K2Mn(PO4)2 [P-3] by r²SCAN+U => unit-cell volume 182.7 Å³, number of atoms in the cell 13, volume per atom 14.05 Å³
Mg$_3$V$_2$O$_8$ [R$\bar{3}$m] by r2SCAN => unit-cell volume (hexagonal axes, Z = 3) 426.7 Å³, volume per atom 10.94 Å³